First-principles data

| compound | system | theory | drift mobility at 300 K [cm²/(V s)] | weighted mobility at 300 K [cm²/(V s)] | diffusion coefficient at 300 K [cm²/s] | momentum relaxation time at 300 K [fs] | acoustic branches share of resistance to nearest 5 percent | conductivity mass at 300 K [m_e] |
|---|---|---|---|---|---|---|---|---|
| CuAu-type In0.5Ga0.5P | conduction-band electrons | PBEsol on HSE06 bands | 2900 | 120 | 75 | 210 | 5 | 0.13 |
| CaC2-type barium dioxide | conduction-band electrons | PBEsol on HSE06 bands | 28 | 14 | 0.72 | 8.8 | 5 | 0.56 |